First-principles data

## Pb₃GeSSe₂Te, 2D sheet
GGA-PBEsol results
remark: doubtful
ionization potential: 4.7 eV

## low quartz (SiO₂), (0001) slab, film 10.9 angstroms in thickness
PBEsol+D3(BJ) results
surface ionization energy: 8.4 eV
observed: SiO2 (amorphous): surface ionisation energy 9.4 eV

## arsenopyrite (FeAsS), (100) slab, film 10.4 angstroms in thickness
GGA-PBE results
remark: doubtful
surface ionization energy: 4.8 eV

## tetragonal SrAgSeF(100) surface in No. 129, film 4.2 angstroms in thickness
GGA-PBEsol results
surface ionization energy: 4.5 eV